Calculated properties

formula; space group; case; method; result
Zr4AuZn; P4/mmm; -; r2SCAN; "energy above hull 27 meV/atom; cohesive energy 4.94 eV/atom; states at Fermi level 0.79 per eV per atom; unenhanced Sommerfeld coefficient 11.16 mJ/(mol K²); density 8.38 g/cm³; formation energy with spin-orbit coupling -0.341 eV/atom"
ordered Hf2.5Zr0.5C2; C2/m; -; PBEsol, harmonic, at constant volume; harmonic heat capacity at 298 K by PBEsol 99.5 J/(mol K)
Fe2AlB2 MAB phase; -; -; PBEsol+DMFT; electronic heat capacity coefficient γ 26.745 mJ/(mol K²)
TiMnSb (100) surface; P4/nmm; thickness t = 10.2 Å; PBEsol+DMFT; electronic heat capacity coefficient γ 12.462 mJ/(mol K²)
strontium scandate (SrSc2O4); Fd-3m; -; r²SCAN, harmonic, at constant volume; harmonic heat capacity at 298 K by r2SCAN 139.3 J/(mol K)
SrPt2AlSn; P21/m; -; r2SCAN; "energy above hull 76 meV/atom; cohesive energy 4.93 eV/atom; states at Fermi level 0.56 per eV per atom; unenhanced Sommerfeld coefficient 6.65 mJ/(mol K²); density 9.58 g/cm³; formation energy with spin-orbit coupling -0.902 eV/atom"
MoSiC2; P3m1; -; PBEsol+DMFT; electronic heat capacity coefficient γ 5.820 mJ/(mol K²)
BaRh2Ga5; Immm; -; r2SCAN; "energy above hull 35 meV/atom; cohesive energy 3.99 eV/atom; states at Fermi level 0.42 per eV per atom; unenhanced Sommerfeld coefficient 7.92 mJ/(mol K²); density 7.26 g/cm³"